DFT results

Calculations on a Ge antisite on the Zr site (Ge_Zr) in monoclinic ZrGe2O6 in C2/c (at the chemical potential limit most favorable to the defect) with r2SCAN with HSE06 band edges yield a formation energy (E_F = E_g/2) of 0.86 eV.
With r2SCAN with HSE06 band edges, we obtain for a La vacancy (V_La) in orthorhombic lanthanum disulphide (at the chemical potential limit most favorable to the defect) (remark: further charges may be stable) a formation energy (E_F = E_g/2) of 1.84 eV.
Calculations on Dy incorporated on the Ba sublattice (Dy_Ba) in tetragonal Ba3Hf2O7 in I4/mmm (4e site at (0, 0, 0.19), most favorable growth conditions for the defect) with r2SCAN with HSE06 band edges (remark: further charges may be stable) yield a formation energy (E_F = E_g/2) of 0.34 eV.
Calculations on N incorporated on the S sublattice (N_S) in herzenbergite (stannous sulfide) (at the chemical potential limit most favorable to the defect) with r2SCAN+rVV10 with HSE06 band edges yield a formation energy (E_F = E_g/2) of 2.07 eV.
With r2SCAN with HSE06 band edges, we obtain for Sb incorporated on the Si sublattice (Sb_Si) in monoclinic Ti2Pt2SnSi in Pm (Wyckoff site 1b, x = 0.62, y = 0.5, z = 0.37, growth conditions minimizing the defect formation energy) (remark: further charges may be stable) a formation energy (E_F = E_g/2) of -0.31 eV.
Calculations on As vacancy in FeSi4As4 in P1 (site 1a at 0.16 0.02 0.31, in the growth that favours it most) with r2SCAN with HSE06 band edges (remark: further charges may be stable) yield a formation energy (E_F = E_g/2) of 2.42 eV.
Calculations on H vacancy in LiH in Fm-3m (in the growth that favours it most) with r2SCAN with HSE06 band edges yield a formation energy (E_F = E_g/2) of -0.22 eV.
With r2SCAN with HSE06 band edges, we obtain for an O self-interstitial (O_i) in brookite titanium(IV) oxide (at the chemical potential limit most favorable to the defect) (remark: further charges may be stable) a formation energy (E_F = E_g/2) of 2.89 eV.
With r2SCAN with HSE06 band edges, we obtain for a Br self-interstitial (Br_i) in trigonal Pb2(BO3)Br in P321 (at the chemical potential limit most favorable to the defect) a formation energy (E_F = E_g/2) of 0.82 eV.
Calculations on Sb on Ge's site in Cu2CdGeSe3S in Cm (in the growth that favours it most) with r2SCAN with HSE06 band edges yield a formation energy (E_F = E_g/2) of 1.05 eV.
Calculations on Nd incorporated on the La sublattice (Nd_La) in rhombohedral KLaTe2 in R-3m (at the chemical potential limit most favorable to the defect) with r2SCAN+rVV10 with HSE06 band edges yield a formation energy (E_F = E_g/2) of 0.04 eV.
With r2SCAN+rVV10 with HSE06 band edges, we obtain for Te on Br's site in KInBr3 in P-3 (site 6g at 0.09 0.39 0.12, in the growth that favours it most) a formation energy (E_F = E_g/2) of 1.06 eV.
With r2SCAN+rVV10 with HSE06 band edges, we obtain for Te incorporated on the Sb sublattice (Te_Sb) in antimonselite (diantimony triselenide) (Wyckoff 4c, x = 0.25, y = 0.25, z = 0.44, in the chemical potential limit that most favors the defect) (remark: further charges may be stable; The perfect crystal gains by a distortion that a defect or a carrier set off in another calculation, so it is probably unstable at 0 K, and these numbers are for the undistorted form) a formation energy (E_F = E_g/2) of 1.18 eV.
With r2SCAN+rVV10 with HSE06 band edges, we obtain for interstitial H in K4Ru2OCl10 in I4/mmm (in the growth that favours it most) (remark: further charges may be stable) a formation energy (E_F = E_g/2) of 0.11 eV.
Calculations on Bi on Ac's site in AcBi3S6 in P21/m (in the growth that favours it most) with r2SCAN+rVV10 with HSE06 band edges (remark: further charges may be stable) yield a formation energy (E_F = E_g/2) of 0.14 eV.
Calculations on Mg incorporated on the La sublattice (Mg_La) in cubic La3Cu3Sb4 in I-43d (at the chemical potential limit most favorable to the defect) with r2SCAN with HSE06 band edges yield a formation energy (E_F = E_g/2) of 1.04 eV.